Formula & Symmetry & System & Method & Result \\
\hline
SnSi3CGe3 & R3m & neutral Ge vacancy (site 3 of 3), 32-atom cell & optB88-vdW & density of states within about 0.4 eV of the Fermi level 0.101 states/eV per atom \\
tetragonal V3Al2 & I4/mmm & - & DFT-r2SCAN & net magnetic moment 0.00 μB per atom \\
Pt2PbSb & P-6m2 & - & DFT-r2SCAN & density 13.85 g/cm³; energy above competing phases 19 meV/atom; cohesive energy 4.55 eV/atom; states at Fermi level 0.44 per eV per atom \\
cubic Ba2HgSi & Fm-3m & - & DFT-r2SCAN & net magnetic moment 0.00 μB per atom \\
orthorhombic LuCu3Ga2 & Cmmm & - & DFT-r2SCAN & density 9.30 g/cm³; energy above competing phases -10 meV/atom; cohesive energy 3.99 eV/atom; states at Fermi level 0.31 per eV per atom \\
Al2VO4(PO4) & P21212 & - & r2SCAN+U & density 2.23 g/cm³; energy above competing phases 33 meV/atom \\
rhombohedral Ti2BS & R-3m & - & DFT-r2SCAN & density 4.31 g/cm³; energy above competing phases 127 meV/atom; cohesive energy 5.79 eV/atom; states at Fermi level 0.39 per eV per atom \\
monoclinic As2Sb2SeTe5 & Cm & - & PET-OMAD-S (machine-learned potential) & shear modulus (Hill average) 18.42 GPa; Young's modulus (Hill average) 47.70 GPa \\
Au2HgAs2 & Cmcm & temperature: 600 & self-consistent phonons (a learned potential corrected by r2SCAN+rVV10, on DFT's structure as the potential relaxed it when warm) & lowest static frequency in the superlattice at 600 K by SCPH in a potential corrected to r2SCAN 9 cm⁻¹; static frequency of the softest mode that doubles the cell at 600 K by SCPH in a potential corrected to r2SCAN 9 cm⁻¹; static frequency of the lowest optical mode at Γ at 600 K by SCPH in a potential corrected to r2SCAN 14 cm⁻¹; anharmonicity σ at 600 K by SCPH in a potential corrected to r2SCAN+rVV10 0.36; volume at 600 K by SCPH in a potential corrected to r2SCAN 24.54 Å³ per atom; vibrational free energy at 600 K by SCPH in a potential corrected to r2SCAN -239.4 meV per atom \\
cubic LiTl2GaF6 & Fm-3m & - & r2SCAN, of the electrons alone, at long wavelengths & refractive index 1.740; birefringence 0.000 \\
RbSrF3 & Pm-3m & - & DFT-r2SCAN & net magnetic moment 0.00 μB per atom \\
orthorhombic As2O & Pmn2_1 & - & r2SCAN+rVV10 & lowest optical vibration at Γ 83 cm⁻¹; highest vibration at Γ, with the longitudinal shift 733 cm⁻¹ \\